Computed values

Q: What does DFT-PBEsol give for SrHfMo2P6 [Pma2]?
A: The unit cell volume is 345.5 Å³ and the number of formula units Z is 2.

Q: What does DFT-r2SCAN give for monoclinic NaPS2 [#15]?
A: The unit cell volume (Z = 8) is 768.0 Å³ and the volume per atom is 24.00 Å³.

Q: What does r²SCAN+U give for calcite-type MnCO3?
A: The unit cell volume (hexagonal axes) is 310.2 Å³ and the number of atoms in the cell is 30.

Q: What does DFT-PBEsol give for Ge5SSe3Te [R3m]?
A: The unit cell volume (hexagonal axes) is 665.3 Å³ and the number of atoms in the cell is 30.

Q: What does DFT-r2SCAN give for orthorhombic PbFeO2F [#74]?
A: The unit cell volume is 253.2 Å³ and the number of atoms in the cell is 20.

Task: estimate the DFT-PBEsol result for trigonal HgMg2S2Te [#156].
Answer: unit cell volume (12 atoms) 318.2 Å³

Q: What does rVV10 give for monoclinic As2Se3 [#12]?
A: The unit cell volume is 501.3 Å³, the number of formula units Z is 4 and the volume per atom is 25.06 Å³.

Q: What does DFT-r2SCAN give for rhombohedral TiCrC2 [#166]?
A: The unit cell volume (hexagonal axes) is 109.5 Å³ and the number of atoms in the cell is 12.